At the r2SCAN+rVV10 level, Y₅AlBi₂ (Pnma, #62) shows a number of 6p electrons per bismuth atom in filled states of 3.8 and a bismuth 6p band centre (filled states only, Fermi level at zero) of -2.95 eV.

According to DFT-r2SCAN, Sc3P2 (Pnma) has a number of 3d electrons per scandium atom in filled states of 1.9, a scandium 3d band centre (filled states only, Fermi level at zero) of -2.20 eV, a number of 3p electrons per phosphorus atom in filled states of 4.1 and a phosphorus 3p band centre (filled states only, Fermi level at zero) of -3.54 eV.

According to DFT-r2SCAN, Sc₂ZnC (P6₃/mmc, #194) has a number of 3d electrons per scandium atom in filled states of 1.8, a number of 3d electrons per zinc atom in filled states of 10, a zinc 3d band centre (filled states only, Fermi level at zero) of -7.26 eV, a number of 2p electrons per carbon atom in filled states of 3.5 and a carbon 2p band centre (filled states only, Fermi level at zero) of -2.30 eV.

According to DFT-r2SCAN, TiNbVIr (F-43m, #216) has a number of 3d electrons per titanium atom in filled states of 2.9, a titanium 3d band centre (filled states only, Fermi level at zero) of -1.95 eV, a number of 4d electrons per niobium atom in filled states of 4.6, a niobium 4d band centre (filled states only, Fermi level at zero) of -1.86 eV, a number of 3d electrons per vanadium atom in filled states of 3.8 and a vanadium 3d band centre (filled states only, Fermi level at zero) of -1.78 eV.

According to DFT-r2SCAN, Nb₂Pd₅Pt₅ (C2/m, #12) has a number of 4d electrons per niobium atom in filled states of 3.9, a niobium 4d band centre (filled states only, Fermi level at zero) of -3.58 eV, a number of 4d electrons per palladium atom in filled states of 9.2, a palladium 4d band centre (filled states only, Fermi level at zero) of -3.07 eV, a number of 5d electrons per platinum atom in filled states of 8.9 and a platinum 5d band centre (filled states only, Fermi level at zero) of -3.59 eV.

At the DFT-r2SCAN level, La₂ScIr₄Sb₃ (P-4m2, #115) shows a number of 5d electrons per iridium atom in filled states of 8.2, an iridium 5d band centre (filled states only, Fermi level at zero) of -2.93 eV, a number of 5s electrons per antimony atom in filled states of 1.5, an antimony 5s band centre (filled states only, Fermi level at zero) of -10.66 eV, a number of 5p electrons per antimony atom in filled states of 3.4 and an antimony 5p band centre (filled states only, Fermi level at zero) of -4.35 eV.

According to r2SCAN+rVV10, CsRb₂Ge₂Cl₇ (C2/m, #12) has a number of 4p electrons per germanium atom in filled states of 1.6, a number of 3p electrons per chlorine atom in filled states of 5.5 and an occupied Cl 3p band center relative to the valence band maximum of -3.51 eV.

At the DFT-r2SCAN level, Rh₃IrB₃ (R-3, #148) shows a number of 4d electrons per rhodium atom in filled states of 8.2, a rhodium 4d band centre (filled states only, Fermi level at zero) of -3.10 eV, a number of 5d electrons per iridium atom in filled states of 7.8, an iridium 5d band centre (filled states only, Fermi level at zero) of -4.18 eV, a number of 2p electrons per boron atom in filled states of 2.4 and a boron 2p band centre (filled states only, Fermi level at zero) of -5.40 eV.

According to DFT-r2SCAN, YCuZnIn (F-43m, #216) has a number of 5s electrons per indium atom in filled states of 1.2, an indium 5s band centre (filled states only, Fermi level at zero) of -6.68 eV, a number of 5p electrons per indium atom in filled states of 2.9 and an indium 5p band centre (filled states only, Fermi level at zero) of -3.14 eV.

At the DFT-r2SCAN level, Y4InC2Bi (P-6m2) shows a number of 4d electrons per yttrium atom in filled states of 1.9, a number of 5s electrons per indium atom in filled states of 1.3, an indium 5s band centre (filled states only, Fermi level at zero) of -4.85 eV, a number of 5p electrons per indium atom in filled states of 2.2, an indium 5p band centre (filled states only, Fermi level at zero) of -1.34 eV and a number of 2p electrons per carbon atom in filled states of 3.4.

At the r2SCAN+rVV10 level, NaLiB₂N₂H₁₀ (P-1, #2) shows a number of 2p electrons per boron atom in filled states of 2.4, an occupied B 2p band center relative to the valence band maximum of -2.80 eV, a number of 2p electrons per nitrogen atom in filled states of 4.3, an occupied N 2p band center relative to the valence band maximum of -3.96 eV, a number of 1s electrons per hydrogen atom in filled states of 0.8 and an occupied H 1s band center relative to the valence band maximum of -3.94 eV.

At the DFT-r2SCAN level, NdCo₉Si₄ (I4/mcm, #140) shows a number of 5d electrons per neodymium atom in filled states of 2.4, a neodymium 5d band centre (filled states only, Fermi level at zero) of -3.01 eV, a number of 3d electrons per cobalt atom in filled states of 7.9, a cobalt 3d band centre (filled states only, Fermi level at zero) of -2.39 eV, a number of 3p electrons per silicon atom in filled states of 3.1 and a silicon 3p band centre (filled states only, Fermi level at zero) of -4.35 eV.